In2 Na2 S6 Zr1 (space group C2/m, No. 12) by r2SCAN meta-GGA => electron occupation of the 5s subshell per indium atom 0.9, VBM-referenced center of mass of the occupied In 5s partial DOS -5.72 eV, electron occupation of the 5p subshell per indium atom 1.5, electron occupation of the 4d subshell per zirconium atom 2.4, electron occupation of the 3p subshell per sulfur atom 4.8, VBM-referenced center of mass of the occupied S 3p partial DOS -1.71 eV
O1 Ru1 Zr3 (space group Cmcm, No. 63), (010)-oriented surface by DFT-LDA => work function Φ 3.9 eV
Ac1 O6 Tm1 W1 (space group P312, No. 149), Mg(Tm) by r2SCAN with HSE06 band edges => non-4f unpaired-electron count for net charge +2 1, non-4f unpaired-electron count for net charge +1 0.00, non-4f unpaired-electron count for net charge 0 1, non-4f unpaired-electron count for net charge -1 0.00
B19′ ZrCu martensite, (001)-oriented surface, Zr termination above Cu by r2SCAN meta-GGA => surface energy σ 1.6 J/m²
Dy1 Mg1 Sn1 (space group I4/mmm, No. 139) by r2SCAN meta-GGA => phonon energy ħω below which 50% of the resistivity ρ(77 K) arises 14 meV
Ce(HCO2)3 (space group R3m) by r2SCAN+U and HSE06 => wavenumber of the most intense infrared band 1591 cm⁻¹, intensity of the strongest IR band 4396 km/mol, combined IR intensity of all vibrational modes 7769 km/mol, frequency of the highest polar LO mode 3028 cm⁻¹
BaCaY4O8 (space group F-43m) by HSE06+BSE => BSE refractive index at 589 nm 2.007
gamma-CaSO4 (space group P6422, No. 181) by r2SCAN meta-GGA => electric field gradient (EFG) Vzz at calcium nuclei -2.80 ×10²¹ V/m², EFG asymmetry (Ca) 0.01, Ca NQCC (absolute value) 2.76 MHz, highest nuclear quadrupole resonance frequency of calcium 0.591 MHz, electric field gradient (EFG) Vzz at sulfur nuclei 0.26 ×10²¹ V/m², EFG asymmetry (S) 0.78
Ga2 In2 Sn1 (space group C2/m, No. 12) by r2SCAN meta-GGA => density of states at the Fermi level with spin-orbit coupling 0.37 per eV per atom
Cu2 Fe1 Pt2 (space group C2/m, No. 12) by r2SCAN meta-GGA => magnetisation μ0M 0.66 T, spin polarization P at the Fermi energy -25 %
As2 K3 O6 Y1 (space group P-3m1, No. 164) by r2SCAN meta-GGA => ΔE_hull 0.0 meV/atom, crystal binding energy relative to isolated atoms 4.68 eV per atom, ρ 3.62 g/cc
Ag2 B1 C2 (space group I4/mmm, No. 139) by optB88-vdW => formation energy 1.1 eV per atom